optB86b-vdW gives LaCu<sub>2</sub>Si<sub>3</sub> (P6/mmm, hexagonal) a conventional cell volume of 97.22 Å³, a number of atoms in the cell of 6 and a volume per atom of 16.20 Å³.
PET-OMat-S (machine-learned potential) gives SrPb<sub>5</sub>S<sub>6</sub> (C2/m, monoclinic) a conventional cell volume (24 atoms) of 654.3 Å³.
r²SCAN gives Mg<sub>16</sub>Hf<sub>7</sub>NbO<sub>32</sub> (C2/m, monoclinic) a conventional cell volume of 1425 Å³ and a number of formula units Z of 2.
r²SCAN gives BaCu<sub>2</sub> (P6/mmm, hexagonal) a conventional cell volume (Z = 1) of 73.62 Å³.